Compound; Space group; Functional; Volume of the unit cell [Å³]; Number of formula units Z; Volume per atom [Å³]
Ca4Ni2Ga3; C2/m; r²SCAN; 405.5; 2; 22.53
hexagonal GaBNP; P-6m2, No. 187; DFT-LDA; 57.75; 1; 14.44